{"compound": "CaCo2Ge2", "space_group": "I4/mmm", "system": "on the lattice of GdCo2Ge2", "method": "LDA+U", "density of states within about 0.4 eV of the Fermi level [states/eV per atom]": 0.564}
{"compound": "Nb2CSi", "space_group": "P63/mmc", "system": "V substituting for Nb, 1 in 16", "method": "r2SCAN+SOC", "density of states within about 0.4 eV of the Fermi level [states/eV per atom]": 0.374}
{"compound": "Mg2Ag5Cu", "space_group": "Pbam", "system": "Zn substituting for Mg, 1 in 8", "method": "vdW-DF3-opt2", "density of states within about 0.4 eV of the Fermi level [states/eV per atom]": 0.289}
{"compound": "Ga2Hf6Ru", "space_group": "P-62m", "system": "Pb on the Ga site, 1 of 6 replaced", "method": "optB88-vdW", "density of states within about 0.4 eV of the Fermi level [states/eV per atom]": 0.947}
{"compound": "O4PtRu", "space_group": "P2_1/c", "system": "neutral O vacancy (next to 2 Pt and 1 Ru), 24-atom supercell", "method": "DFT-r2SCAN", "density of states within about 0.4 eV of the Fermi level [states/eV per atom]": 0.488}
{"compound": "Al2C3Ti4W", "space_group": "R3m", "system": "neutral Al on the W site, 40-atom supercell", "method": "DFT-r2SCAN", "density of states within about 0.4 eV of the Fermi level [states/eV per atom]": 0.338}
{"compound": "BiNb2Pd9", "space_group": "P4/mmm", "system": "Sc on the Nb site, 1 of 4 replaced", "method": "DFT-r2SCAN", "density of states within about 0.4 eV of the Fermi level [states/eV per atom]": 0.511}
{"compound": "Ti3Te5Se", "space_group": "P31m", "method": "r2SCAN+rVV10", "density of states within about 0.4 eV of the Fermi level [states/eV per atom]": 0.439, "energy of mixing from TiTe2 and TiSe2 in the P-3m1 structure [meV/atom]": 5.635}
{"compound": "SrAlSi2", "space_group": "P-3m1", "method": "DFT-PBEsol", "density of states within about 0.4 eV of the Fermi level [states/eV per atom]": 0.221}
{"compound": "Sc2Ga5Al", "space_group": "Pbam", "method": "N12", "density of states within about 0.4 eV of the Fermi level [states/eV per atom]": 0.377}
{"compound": "Au3Co3CuSc2", "space_group": "Cm", "method": "DFT-PBEsol", "density of states within about 0.4 eV of the Fermi level [states/eV per atom]": 0.747, "spin polarisation near the Fermi level [%]": -36.47, "largest spin moment on one atom [μB]": 1.428}
{"compound": "YIrBi", "space_group": "P31m", "method": "DFT-r2SCAN", "density of states within about 0.4 eV of the Fermi level [states/eV per atom]": 0.453}
{"compound": "Mn4InCo7Si4", "space_group": "Fd-3m", "system": "far pair", "method": "DFT-r2SCAN", "density of states within about 0.4 eV of the Fermi level [states/eV per atom]": 0.288, "spin polarisation near the Fermi level [%]": 37.93, "net spin moment of the cell [μB]": 43.08, "largest spin moment on one atom [μB]": 3.423}
{"compound": "BRh6Ti2", "space_group": "Fm-3m", "system": "neutral interstitial O atom, 36-atom supercell", "method": "DFT-r2SCAN", "density of states within about 0.4 eV of the Fermi level [states/eV per atom]": 0.562}
{"compound": "Mo3NbS4Se4", "space_group": "P-6m2", "method": "optB88-vdW", "density of states within about 0.4 eV of the Fermi level [states/eV per atom]": 0.225}
{"compound": "As3Cl3S2Se", "space_group": "P1", "system": "P1-type order, 40% pairs of dissimilar atoms", "method": "DFT (LDA)", "density of states within about 0.4 eV of the Fermi level [states/eV per atom]": 0.290}